Calculated properties

SnAg₃Ge₄P₆ [I4̄2m] by DFT (r2SCAN) => formation energy -0.03 eV/atom